DFT results

self-consistent phonons (a learned potential corrected by r2SCAN+U, on DFT's structure as the potential relaxed it when warm) gives WMoO$_{6}$ [P4/nmm] (temperature: 600) a lowest static phonon frequency in the supercell at 600 K (SCPH, potential corrected to r2SCAN+U) of -23 cm^-1, a static ω of the softest unit-cell-doubling mode (SCPH, T = 600 K, ML potential corrected to r2SCAN+U) of -23 cm^-1, a SCPH-renormalized static frequency of the softest optical phonon at q = 0 and T = 600 K in an ML potential corrected to r2SCAN+U of -21 cm^-1, a SCPH anharmonicity parameter σ at T = 600 K with an r2SCAN+U-corrected interatomic potential of 0.43, a SCPH vibrational Helmholtz free energy at T = 600 K (r2SCAN+U-corrected ML potential) of -43.0 meV/atom and a S$_{vib}$ at 600 K (SCPH, r2SCAN+U-corrected MLIP) of 268.0 J/(mol K).